Formula	Symmetry	Case	Theory	Remark	Result
AgIn2PSe2	I-4m2, No. 119	N dopant on a Se site (N_Se)	DD-RSH-CAM	further charges may be stable	transition level above valence band (0/-1) 0.64 eV; transition level below conduction band (0/-1) 0.47 eV
YAg5S4	Immm	-	r2SCAN shifted to the HSE06 gap	-	refractive index at 589 nm (along a) 2.87; refractive index at 589 nm (along b) 3.12; refractive index at 589 nm (along c) 3.08
chalcopyrite As2BeSn	I-42d, No. 122	valence-band holes	HSE06+SOC	-	Seebeck coefficient at 600 K (doping 1e+18 per cm³) 523 μV/K; Seebeck coefficient at 600 K (doping 1e+19 per cm³) 332 μV/K; Seebeck coefficient at 600 K (doping 1e+20 per cm³) 167 μV/K; Seebeck coefficient at 600 K (doping 1e+21 per cm³) 66 μV/K
CuNbNi2	Pmmn, No. 59	-	r2SCAN meta-GGA	-	elastic constant (C44) 72.9 GPa; elastic constant (C55) 33.3 GPa; elastic constant (C66) 60.4 GPa
MgMnTe2	P-4m2, No. 115	-	r2SCAN+rVV10	-	highest phonon frequency 292 cm-1; highest longitudinal phonon frequency at gamma 290 cm-1; mean phonon frequency 144 cm-1; Debye temperature of the mean phonon frequency 276 K; widest phonon gap 54 cm-1; zero point energy 26.7 meV/atom
Sc2Se5Sn	P-1, No. 2	-	r2SCAN+rVV10	-	density 5.02 g/cm³; energy above competing phases 22 meV/atom; cohesive energy 4.55 eV/atom
La2NiRh3Si4	P-4m2, No. 115	-	r2SCAN meta-GGA	-	net magnetic moment 0.00 μB/atom
HgMgS2	P3m1, No. 156	Fe dopant on a Mg site (Fe_Mg), in the growth environment that most promotes this defect	r2SCAN with HSE06 band edges	-	formation energy with Fermi level in mid gap 0.24 eV
Pd5Pt5Rh2	C2/m, No. 12	-	r2SCAN meta-GGA	-	site moments (Rh) 1.25 μB
Ge2Mg2NiRh	Ibam, No. 72	-	r2SCAN meta-GGA	-	states at the Fermi level 0.54 per eV per atom
Ti(10-10) [P6_3/mmc] grown on CaS(100) [Fm-3m]	-	-	r2SCAN+rVV10	-	shortest distance across 2.49 Å; interface dipole 1.69 eV
AsNSbSr4	Cmcm, No. 63	-	r2SCAN+rVV10	-	mean Bader basin volume (Sr) 20.3 Å³; mean Bader basin volume (Sb) 55.5 Å³; mean Bader basin volume (As) 50.0 Å³; mean Bader basin volume (N) 18.8 Å³
B7TaY3	Cmcm, No. 63	-	r2SCAN meta-GGA	-	states at Fermi level with spin-orbit coupling 0.30 per eV per atom; cohesive energy with spin-orbit coupling 6.40 eV/atom
Cr2LaO8Y	I-4m2, No. 119	-	r2SCAN+U	-	nearest neighbours (Cr–O) 1.69 Å; nearest neighbours (Y–O) 2.36 Å; nearest neighbours (La–O) 2.42 Å
CsNaGa2Sb7As	Pmn21	-	r2SCAN+rVV10	-	density 5.31 g/cm³; cohesive energy 2.83 eV/atom
BBa2S6	P2_1/c, No. 14	-	r2SCAN+rVV10	-	bulk over shear modulus 2.33; longitudinal sound speed 3.78 km/s; transverse sound speed 1.97 km/s; mean sound speed 2.21 km/s; Debye temperature 224 K; minimum lattice thermal conductivity 0.50 W/(m K)